Computed values

ZnCoS₂ [I4̄2d] / DFT-r2SCAN / volume of the conventional unit cell (Z = 4): 301.4 Å³ / volume per atom: 18.84 Å³
CdMg2Se3 [P-3m1] / DFT-PBE / cell volume V (Z = 1): 131.2 Å³
Ag₇Se₂S₂ [Cm] / DFT-r2SCAN / conventional cell volume: 465.5 Å³ / number of formula units Z: 2
B₂CS [I4̄2d] / sX-LDA / volume of the unit cell: 136.7 Å³ / number of atoms in the cell: 16
La₂ThSnS₆ [P2₁/m] / r²SCAN+rVV10 / volume of the unit cell (Z = 2): 497.4 Å³
As [R3̄m] / vdW-DF-cx / unit-cell volume (hexagonal axes): 629.9 Å³ / number of atoms in the cell: 24 / volume per atom: 26.25 Å³
Zr₂SnPtSe₈ [P3m1] / rVV10 / volume of the conventional unit cell (Z = 1): 302.8 Å³
ScTaO₄ [Pnc2] / DFT-r2SCAN / cell volume V: 139.7 Å³ / number of formula units Z: 2
HfMnPt₂ [P4/mmm] / DFT-PBEsol / volume of the conventional unit cell (Z = 1): 61.06 Å³
PbTi₂O₆ [P3̄1m] / HSEsol / unit cell volume (9 atoms): 99.18 Å³
RbNdS2 [R-3m] / DFT-PBEsol / unit cell volume (hexagonal axes): 336.4 Å³ / number of formula units Z: 3 / volume per atom: 28.04 Å³
CuAlO₂ [P4₁2₁2] / DFT-HSE06 / unit cell volume: 189.8 Å³ / number of formula units Z: 4
OsTe₂ [Pnnm] / N12 / unit cell volume: 134.3 Å³ / number of formula units Z: 2
Zn₄Ga₂Te₅ [I4₁/amd] / r²SCAN+rVV10 / conventional cell volume (44 atoms): 1235 Å³
LiBa₂AlO₄ [Cmc2₁] / DFT-PBE / unit cell volume: 493.1 Å³ / number of atoms in the cell: 32
YIn2N3 [Cmc21] / DFT-r2SCAN / cell volume: 392.9 Å³ / number of atoms in the cell: 24 / volume per atom: 16.37 Å³